- In-Bi compound In4Bi in Cmce: PBEsol energy per atom referenced to the C2/m structure 38.39 meV/atom
- sodium antimony disulfide in P4/mmm: r²SCAN+D3(BJ) (remark: doubtful: it includes the strain energy of another functional's geometry) energy per atom referenced to the C2/m structure 104.0 meV/atom